Sr2Fe2OS2Cl2 (space group I4/mmm) by DFT (PBEsol) => conventional cell volume 332.9 Å³, number of formula units Z 2, volume per atom 18.50 Å³
ScPtBa2O3 (space group P4/nmm, #129) by r2SCAN meta-GGA => conventional cell volume 263.1 Å³, number of atoms in the cell 14, volume per atom 18.79 Å³
FeBiBa2O5 (space group Cmc21, #36) by r2SCAN+U => conventional cell volume (36 atoms) 628.6 Å³, volume per atom 17.46 Å³
Sr7Zr(BO3)6 (space group R-3) by r2SCAN meta-GGA => conventional cell volume (hexagonal axes) 1281 Å³, number of formula units Z 3
Be2AgPd3 (space group P4/mmm, #123) by r2SCAN meta-GGA => conventional cell volume 76.44 Å³, number of atoms in the cell 6
Ga2ZnLi3Na3 (space group Cm, #8) by PET-OMat-S (machine-learned potential) (remark: doubtful) => conventional cell volume (Z = 2) 402.7 Å³
Zr4N3 (space group C2/m, #12) by r2SCAN meta-GGA => conventional cell volume 194.0 Å³, number of atoms in the cell 14, volume per atom 13.86 Å³
K2PdI2Br4 (space group Cm) by r2SCAN meta-GGA => conventional cell volume 597.4 Å³, number of formula units Z 2